Bi8Fe5Cr3O24 (P1); r2SCAN+U, an upper bound; polarization switching barrier: 4.6 meV atom⁻¹